DFT results

Calculations on C40 NbSi2 in P6422 with DFT-LDA yield a unit cell volume (Z = 3) of 127.3 Å³.

With r2SCAN+rVV10, we obtain for BiRu2O5 (bismuth ruthenium oxide) in P2_1 a unit cell volume (48 atoms) of 594.7 Å³.

Calculations on ordered Mg0.5Cd0.5S in I-42d with r²SCAN yield a unit cell volume (16 atoms) of 383.4 Å³.

Calculations on MnFe2PdCo2 intermetallic in P2/m with GGA-PBEsol yield a unit cell volume of 72.42 Å³ and a number of atoms in the cell of 6.

Calculations on LaSnBi2 intermetallic in C2/m with r²SCAN yield a unit cell volume of 242.0 Å³ and a number of atoms in the cell of 8.

Calculations on PbN3Br in P2_1/m with r²SCAN yield a unit cell volume of 183.4 Å³ and a number of atoms in the cell of 10.

With HSE, we obtain for Hf2IrCo3 in R-3m (remark: doubtful: the cells may be in different spin or electronic states, so their differences needn't come from the stated change) a unit cell volume (hexagonal axes, Z = 3) of 271.7 Å³.

With r²SCAN, we obtain for Ga(SO4)F in C2/c a unit cell volume of 313.6 Å³, a number of atoms in the cell of 28 and a volume per atom of 11.20 Å³.

With PET-MAD-S 1.6 (machine-learned potential), we obtain for TiV2Ru intermetallic in Immm a unit cell volume of 112.6 Å³ and a number of formula units Z of 2.

Calculations on ordered PbZr0.5Ti0.5O3 in Amm2 with GGA-PBEsol yield a unit cell volume (20 atoms) of 269.5 Å³.

With r2SCAN+rVV10, we obtain for VO2Br in Cm a unit cell volume of 143.6 Å³, a number of formula units Z of 2 and a volume per atom of 17.95 Å³.

Calculations on MnCo2Ga3 intermetallic in P4/mmm with GGA-PBEsol yield a unit cell volume (6 atoms) of 71.22 Å³.

Calculations on Fe4Pt2Pd intermetallic in I4mm with SevenNet-l3i5 (machine-learned potential) yield a unit cell volume (Z = 2) of 171.6 Å³.

Calculations on Ta2Ru2CN3 in P3m1 with GGA-PBE yield a unit cell volume of 92.76 Å³ and a number of atoms in the cell of 8.

Calculations on Be4IrGa intermetallic in F-43m with GGA-PBEsol yield a unit cell volume (24 atoms) of 227.1 Å³.

With MACE-MPA-0 (machine-learned potential), we obtain for A15 Ti3Ir in Pm-3n a unit cell volume of 122.9 Å³ and a number of atoms in the cell of 8.